{"compound": "CaSrO2", "space_group": "I41/amd", "method": "r²SCAN", "phonon entropy at 50 K [J/(mol K)]": 4.4, "phonon entropy at 100 K [J/(mol K)]": 22.8, "phonon entropy at 200 K [J/(mol K)]": 64.4, "phonon entropy at 298 K [J/(mol K)]": 96.8, "phonon entropy at 600 K [J/(mol K)]": 161.6, "phonon entropy at 1000 K [J/(mol K)]": 211.6}
{"compound": "NiPt3Si4", "space_group": "P21/m", "method": "r²SCAN", "phonon entropy at 50 K [J/(mol K)]": 22.4, "phonon entropy at 100 K [J/(mol K)]": 73.6, "phonon entropy at 200 K [J/(mol K)]": 165.6, "phonon entropy at 298 K [J/(mol K)]": 233.6, "phonon entropy at 600 K [J/(mol K)]": 365.6, "phonon entropy at 1000 K [J/(mol K)]": 465.6}
{"compound": "ScGaB2O6", "space_group": "R-3", "method": "r²SCAN", "phonon entropy at 50 K [J/(mol K)]": 3, "phonon entropy at 100 K [J/(mol K)]": 21, "phonon entropy at 200 K [J/(mol K)]": 75, "phonon entropy at 298 K [J/(mol K)]": 128, "phonon entropy at 600 K [J/(mol K)]": 257, "phonon entropy at 1000 K [J/(mol K)]": 371}
{"compound": "Rb2NaCoC6N6", "space_group": "P21/c", "method": "r²SCAN", "phonon entropy at 50 K [J/(mol K)]": 62, "phonon entropy at 100 K [J/(mol K)]": 152, "phonon entropy at 200 K [J/(mol K)]": 296, "phonon entropy at 298 K [J/(mol K)]": 406, "phonon entropy at 600 K [J/(mol K)]": 629, "phonon entropy at 1000 K [J/(mol K)]": 810}
{"compound": "MgAgPO4", "space_group": "I-4", "method": "r²SCAN", "phonon entropy at 50 K [J/(mol K)]": 19.6, "phonon entropy at 100 K [J/(mol K)]": 51.1, "phonon entropy at 200 K [J/(mol K)]": 105.0, "phonon entropy at 298 K [J/(mol K)]": 148.4, "phonon entropy at 600 K [J/(mol K)]": 245.7, "phonon entropy at 1000 K [J/(mol K)]": 327.6}
{"compound": "CdRb4Cl6", "space_group": "R-3c", "method": "r²SCAN+rVV10", "phonon entropy at 50 K [J/(mol K)]": 84, "phonon entropy at 100 K [J/(mol K)]": 207, "phonon entropy at 200 K [J/(mol K)]": 374, "phonon entropy at 298 K [J/(mol K)]": 478, "phonon entropy at 600 K [J/(mol K)]": 668, "phonon entropy at 1000 K [J/(mol K)]": 807}
{"compound": "AgCd2AlTe4", "space_group": "I-42m", "method": "r²SCAN+rVV10", "phonon entropy at 50 K [J/(mol K)]": 77.6, "phonon entropy at 100 K [J/(mol K)]": 164.8, "phonon entropy at 200 K [J/(mol K)]": 282.4, "phonon entropy at 298 K [J/(mol K)]": 356.8, "phonon entropy at 600 K [J/(mol K)]": 493.6, "phonon entropy at 1000 K [J/(mol K)]": 595.2}
{"compound": "CrON", "space_group": "C2/m", "method": "r²SCAN", "phonon entropy at 50 K [J/(mol K)]": 0.6, "phonon entropy at 100 K [J/(mol K)]": 3.9, "phonon entropy at 200 K [J/(mol K)]": 18.3, "phonon entropy at 298 K [J/(mol K)]": 34.8, "phonon entropy at 600 K [J/(mol K)]": 75.6, "phonon entropy at 1000 K [J/(mol K)]": 111.0}
{"compound": "In5La3O12", "space_group": "Ia-3d", "method": "r²SCAN", "phonon entropy at 50 K [J/(mol K)]": 38, "phonon entropy at 100 K [J/(mol K)]": 134, "phonon entropy at 200 K [J/(mol K)]": 322, "phonon entropy at 298 K [J/(mol K)]": 472, "phonon entropy at 600 K [J/(mol K)]": 784, "phonon entropy at 1000 K [J/(mol K)]": 1030}
{"compound": "hexagonal gadolinium indate (GdInO3)", "method": "r²SCAN", "phonon entropy at 50 K [J/(mol K)]": 8.0, "phonon entropy at 100 K [J/(mol K)]": 30.0, "phonon entropy at 200 K [J/(mol K)]": 74.5, "phonon entropy at 298 K [J/(mol K)]": 111.5, "phonon entropy at 600 K [J/(mol K)]": 189.5, "phonon entropy at 1000 K [J/(mol K)]": 251.0}
{"compound": "spinel CdLu2Se4", "method": "r²SCAN+rVV10", "phonon entropy at 50 K [J/(mol K)]": 44.8, "phonon entropy at 100 K [J/(mol K)]": 116.2, "phonon entropy at 200 K [J/(mol K)]": 219.8, "phonon entropy at 298 K [J/(mol K)]": 285.6, "phonon entropy at 600 K [J/(mol K)]": 405.3, "phonon entropy at 1000 K [J/(mol K)]": 494.2}
{"compound": "CoCuGeS4", "space_group": "Imma", "method": "r²SCAN", "phonon entropy at 50 K [J/(mol K)]": 9.1, "phonon entropy at 100 K [J/(mol K)]": 39.9, "phonon entropy at 200 K [J/(mol K)]": 111.3, "phonon entropy at 298 K [J/(mol K)]": 168.0, "phonon entropy at 600 K [J/(mol K)]": 281.4, "phonon entropy at 1000 K [J/(mol K)]": 368.9}
{"compound": "CaAlF5", "space_group": "P21/c", "method": "r²SCAN", "phonon entropy at 50 K [J/(mol K)]": 9.8, "phonon entropy at 100 K [J/(mol K)]": 36.4, "phonon entropy at 200 K [J/(mol K)]": 96.6, "phonon entropy at 298 K [J/(mol K)]": 147.0, "phonon entropy at 600 K [J/(mol K)]": 254.8, "phonon entropy at 1000 K [J/(mol K)]": 340.2}
{"compound": "AuCaAs", "space_group": "P63/mmc", "method": "r²SCAN", "phonon entropy at 50 K [J/(mol K)]": 22.2, "phonon entropy at 100 K [J/(mol K)]": 54.3, "phonon entropy at 200 K [J/(mol K)]": 98.7, "phonon entropy at 298 K [J/(mol K)]": 126.9, "phonon entropy at 600 K [J/(mol K)]": 178.5, "phonon entropy at 1000 K [J/(mol K)]": 216.3}
{"compound": "Cs2GeCl6", "space_group": "Fm-3m", "method": "r²SCAN+rVV10", "phonon entropy at 50 K [J/(mol K)]": 59.4, "phonon entropy at 100 K [J/(mol K)]": 141.3, "phonon entropy at 200 K [J/(mol K)]": 264.6, "phonon entropy at 298 K [J/(mol K)]": 346.5, "phonon entropy at 600 K [J/(mol K)]": 498.6, "phonon entropy at 1000 K [J/(mol K)]": 612.9}
{"compound": "α-PtO2", "space_group": "P-3m1", "method": "r²SCAN+rVV10", "phonon entropy at 50 K [J/(mol K)]": 3.9, "phonon entropy at 100 K [J/(mol K)]": 12.0, "phonon entropy at 200 K [J/(mol K)]": 29.7, "phonon entropy at 298 K [J/(mol K)]": 47.4, "phonon entropy at 600 K [J/(mol K)]": 90.0, "phonon entropy at 1000 K [J/(mol K)]": 125.7}